Within PBEsol, HfMoN$_{2}$ (P$\bar{6}$m2) is found to have a cell volume of 42.82 Å³ and a number of formula units Z of 1.

MoS$_{2}$ (moly disulfide) (P6$_{3}$/mmc) was studied in r2SCAN+rVV10, where its cell volume equals 118.1 Å³ and its number of atoms in the cell equals 6.

Within RPBE+SOC, RhAl$_{3}$ (P4/mmm) is found to have a cell volume of 62.29 Å³ and a number of atoms in the cell of 4.

Na$_{3}$TaTe$_{4}$ (R3m) was studied in r2SCAN, where its unit-cell volume (hexagonal axes) equals 781.3 Å³, its number of atoms in the cell equals 24 and its volume per atom equals 32.55 Å³.